Gd2S3SeZn [Pc, #7] by DFT-PBE => net moment 0.00 μB/formula unit
AgAuEu [C2/m, #12] by DFT-r2SCAN (remark: another spin order may be lower) => net moment per formula unit 7.06 μB
Ti2V [P-3m1, #164] by r2SCAN+D4 => net magnetic moment 0.00 μB per formula unit
SrCo2GeP [Cm] by DFT-r2SCAN (remark: another spin order may be lower) => net moment per formula unit 0.75 μB